Simulation summary

With CHGNet 0.3.0 (machine-learned potential), we obtain for half-Heusler ScNiSb in F-43m a volume of the conventional unit cell of 230.4 Å³, a number of formula units Z of 4 and a volume per atom of 19.20 Å³.